Computed values

We ran r2SCAN shifted to the HSE06 gap on CsRbHgF6 [P3m1] and found that its computed onset–gap separation (E_onset − E_gap) is 0.04 eV, its direct optical absorption onset E_onset at 10 μm⁻¹ is 3.47 eV, its linear absorption coefficient (direct transitions, 589 nm) is 0.00 per μm and its photovoltaic efficiency limit of a 0.5 μm film from direct optical transitions is 5.9 %. When NiVO(PO4)2 [Pnma] is calculated with r2SCAN+U, the distance to the convex hull is 120 meV atom⁻¹ and the mass per unit volume is 3.17 g/cm^3.